{"formula": "Mo2Co3Ir3", "sg": "P-6m2", "xc": "r2SCAN", "magnitude of the spin contribution to the molybdenum magnetic moment in the presence of SOC [μ_B]": 0.23, "magnitude of the spin contribution to the cobalt magnetic moment in the presence of SOC [μ_B]": 1.51, "total spin moment M_spin with spin–orbit coupling (SOC) [μB per formula unit]": 3.68}
{"formula": "CaPu2Cl8", "sg": "C2/m", "xc": "r2SCAN+rVV10", "magnitude of the spin contribution to the plutonium magnetic moment in the presence of SOC [μ_B]": 4.53}
{"formula": "Hf2Fe3Ir", "sg": "R-3m", "xc": "r2SCAN", "magnitude of the spin contribution to the hafnium magnetic moment in the presence of SOC [μ_B]": 0.39, "magnitude of the spin contribution to the iron magnetic moment in the presence of SOC [μ_B]": 2.66, "magnitude of the spin contribution to the iridium magnetic moment in the presence of SOC [μ_B]": 0.40, "total spin moment M_spin with spin–orbit coupling (SOC) [μB per formula unit]": 6.74}
{"formula": "V5FeIr4", "sg": "P4/mmm", "xc": "r2SCAN", "magnitude of the spin contribution to the iron magnetic moment in the presence of SOC [μ_B]": 2.01}
{"formula": "ordered Rb0.5K1.5PaSe3", "sg": "C2/m", "xc": "r2SCAN+rVV10", "magnitude of the spin contribution to the protactinium magnetic moment in the presence of SOC [μ_B]": 0.86}
{"formula": "ScIr3B2", "sg": "P6/mmm", "xc": "r2SCAN", "magnitude of the spin contribution to the scandium magnetic moment in the presence of SOC [μ_B]": 0.25}
{"formula": "Rb4SrNp3O12", "sg": "Im-3m", "xc": "r2SCAN", "magnitude of the spin contribution to the neptunium magnetic moment in the presence of SOC [μ_B]": 0.88}
{"formula": "LiGdAuAl", "sg": "F-43m", "xc": "r2SCAN", "magnitude of the spin contribution to the gadolinium magnetic moment in the presence of SOC [μ_B]": 7.08}